First-principles data

Calculations on rhombohedral tungsten ditelluride (WTe$_2$) (#160) (+1.5% biaxial strain in the (0001) plane) with DD-RSH-CAM yield a calculated band gap E$_g$ of 1.07 eV. In experiments on WTe2 (1T', 6-layer polytype), the band gap is 0.06 eV (quantum spin Hall monolayer on bilayer graphene/6H-SiC, scanning tunneling spectroscopy).
With r²SCAN, we obtain for monoclinic CaGd$_2$B$_{10}$O$_{19}$ (#5) a hole mass 21° off [101] of 13 mₑ and an effective hole mass parallel to b of 40 mₑ.